Calculated properties

CuMn₃Cl₈ (C2/m) by r2SCAN+U+rVV10 → mean atomic volume 22.2 Å³ per atom
Be4Si3CN8 (C2), -3.6% uniaxial strain along [001] by DFT (r2SCAN) → min. optical phonon freq. at Γ (imag. as negative) 199.8 cm^-1, mean electronic dielectric constant ε∞ 4.290, n_avg (long-wavelength limit, mean over directions) 2.071
CeIn₃ (Pm3̄m) by BLYP → lattice parameter a 4.851 angstrom [expt.: a = 4.68 Å (AuCu3 type)]
Zn₂VO₄ (C2/m) by MACE-MPA-0 (machine-learned potential) → min. optical phonon freq. at Γ (imag. as negative) 67.26 cm^-1
marcasite-type RuSb₂, neutral v_Sb, Sb-rich by DFT (r2SCAN) → energy of formation with atoms fixed at their unrelaxed positions 3.94 eV, net magnetic moment change Δμ 1 μB
EuMgZn (P-62m) by DFT (r2SCAN) → Eu local moment 6.94 μB, Mg local moment 0.03 μB
CoFe2V3(PO4)6 (P1) by r2SCAN+U → energy above the hull (EAH) 41 meV per atom, volumetric mass density 3.44 g/cc
BaIn₂CrF₈ (P1̄) by r2SCAN+U → Pugh's ratio B/G 2.58, speed of longitudinal sound waves 3.59 km/s, transverse sound velocity 1.81 km/s, average sound speed v_avg 2.03 km/s, Debye temp. 239 K, lower limit of lattice thermal conductivity 0.63 W/mK
CdZnGe₂P₄ (I4̄) by DFT (r2SCAN) → volumetric mass density 4.38 g/cc, E_compound − E_competing phases 12 meV per atom, energy of cohesion 3.20 eV atom⁻¹
Pd₂Sn (Pnma), neutral v_Sn by DFT (r2SCAN) → net magnetic moment of the vacancy supercell relative to the pristine supercell 0.00 μB
Ru6AgCu (C2/m) by hybrid DFT (HSE06) → mean atomic volume 13.5 Å³ per atom
ZnSnAsP (I212121) by PBEsol, with the gap widened to HSE06's → high-frequency dielectric constant with the band gap corrected to the HSE06 value 11.3, ε_static (Eg widened to the HSE06 value) 13.6
Rb₃Mg₂Br₂Cl₅ (I4/mmm) by r2SCAN+rVV10 → 4p-projected electron count per Rb site in the occupied bands 6.0, centre of gravity of the occupied Rb 4p states with respect to the top of the valence band -8.64 eV, 4p-projected electron count per Br site in the occupied bands 5.8, centre of gravity of the occupied Br 4p states with respect to the top of the valence band -0.56 eV, 3p-projected electron count per Cl site in the occupied bands 5.8, centre of gravity of the occupied Cl 3p states with respect to the top of the valence band -1.65 eV
IrPdO₄ (Cmmm) by M06-SX → calculated band-gap energy 0.00 eV
CaCr₂O(PO₄)₂ (Pnma) by Boltzmann equation in r2SCAN+U → relative contribution of phonon coherences to the lattice thermal conductivity at room temperature (BTE, r2SCAN+U) 21.88 %, average frequency-normalised phonon broadening at room temperature from r2SCAN+U Boltzmann transport calculations 2.30 %
GeS₂ (P4₂/nmc), p-type transport by HSE06 with spin–orbit coupling → absolute Seebeck coefficient S(T = 900 K) at doping level N = 1e+18 cm⁻³ 796 uV/K, absolute Seebeck coefficient S(T = 900 K) at doping level N = 1e+19 cm⁻³ 598 uV/K, absolute Seebeck coefficient S(T = 900 K) at doping level N = 1e+20 cm⁻³ 400 uV/K, absolute Seebeck coefficient S(T = 900 K) at doping level N = 1e+21 cm⁻³ 203 uV/K
YNbO4 (P2/c) by DFT (r2SCAN) → electron Fröhlich coupling constant 3.23, binding energy of the electron polaron 255 meV, electron polaron mass 4.4 m0, Fröhlich polaron coupling constant for holes 3.20, h⁺ polaron binding energy 252 meV, hole effective mass including the polaron correction 4.4 m0
CsBaAsS4 (Pnma) by r2SCAN+rVV10 → elastic tensor component C11 32.8 GPa, elastic tensor component C12 9.6 GPa, elastic tensor component C13 25.4 GPa, elastic tensor component C22 54.6 GPa, elastic tensor component C23 13.4 GPa, elastic tensor component C33 40.6 GPa
TiN(001) on top of Li-terminated γ-LiAlO2-structured LiAlO₂(101) by r2SCAN+rVV10 → interlayer distance at the interface 1.91 angstrom
BaV6O11 (Cmcm) by r2SCAN+U → RMS atomic displacement (Ba, a axis, 298 K) 0.070 angstrom, rms vibrational amplitude of Ba in the b direction at 298 K 0.073 angstrom, rms displacement of Ba along c at 298 K 0.073 angstrom, RMS atomic displacement (V, a axis, 298 K) 0.061 angstrom, rms vibrational amplitude of V in the b direction at 298 K 0.070 angstrom, rms displacement of V along c at 298 K 0.068 angstrom
RaLaCo2O5 (C2/m) by r2SCAN+U → effective valence band density of states (300 K) 3.1e+20 cm⁻³, energy offset ΔE to the next same-spin valence band 0.03 eV, absolute VBM↑–VBM↓ separation 0.23 eV
Ba2CN2BrI (Cm), at 1.5 GPa by SOGGA (remark: without LO-TO splitting) → ω_max(Γ) 2024 cm^-1
Ca₂GaAlO₅ (Ima2), neutral v_Al, Al-rich by DFT (r2SCAN) → E_form 10.20 eV
Y₄PtGa₃ (Imm2) by OFR2 → N(E) within ~0.2 eV of EF 0.668 states/eV per atom
RaBPO₅ (P3₂21) by DFT (r2SCAN) → E_f -2.87 eV atom⁻¹
Pb₄Eu₃BiO₁₄ (R3̄m) by DFT (r2SCAN) → conduction-band effective mass parallel to the ab plane 6.1 m0, me*[001] 4.5 m0
BaNb₅O₁₃ (Pbcm) by DFT (r2SCAN) → net magnetization 0.045 T, spin polarization at EF 66 %
B₆As₅Sb (Pm) by DFT (r2SCAN) → mean atomic volume 14.4 Å³ per atom
Rb₃KU₂Te₆ (C2/m) by r2SCAN+rVV10 → mean atomic volume 39.8 Å³ per atom
K2Pd2US4 (C2/m) by DFT (r2SCAN) → minimum palladium–sulfur bond distance d_min 2.38 angstrom, minimum uranium–sulfur bond distance d_min 2.65 angstrom, minimum potassium–sulfur bond distance d_min 3.25 angstrom
epsilon-Zn(OH)₂ by r2SCAN shifted to the HSE06 gap → photon energy at which the direct absorption coefficient reaches 1 μm⁻¹ 4.94 eV, calculated energy difference ΔE (absorption onset minus band gap) 0.04 eV, photon energy at which the direct absorption coefficient reaches 10 μm⁻¹ 5.83 eV, absorption coefficient at 589 nm from direct transitions 0.00 per μm, η_max of an ideal 0.5 μm thick solar cell (direct transitions only) 0.0 %
Cd₄ZnTe₅ (R3m) by Boltzmann equation in r2SCAN+rVV10 → Wigner coherence term as a fraction of the total lattice thermal conductivity at room temperature (r2SCAN, Boltzmann transport) 3.31 %, max-to-min anisotropy ratio of the phonon thermal conductivity at room temperature from r²SCAN BTE calculations 1.06, lattice thermal conductivity along the least conductive direction at room temperature (BTE, r2SCAN) 3.57 W/mK, mean ratio of phonon line width to phonon frequency at room temperature (DFT-BTE, r2SCAN) 2.31 %, average lattice thermal conductivity at room temperature from the Boltzmann transport equation with r2SCAN 3.72 W/mK